Calculated properties

BiCd2O2(AsO4) (space group #36), electron transport; r2SCAN + SOC; maximum PF/τ at room temperature 11 ×10¹⁰ W/(m K² s); maximum PF/τ at 600 K 21 ×10¹⁰ W/(m K² s); maximum PF/τ at 900 K 29 ×10¹⁰ W/(m K² s)
AgCu2PSe4 (space group I-42m), holes; HSE06 + SOC; maximum PF/τ at room temperature 21 ×10¹⁰ W/(m K² s); maximum PF/τ at 600 K 54 ×10¹⁰ W/(m K² s); maximum PF/τ at 900 K 75 ×10¹⁰ W/(m K² s)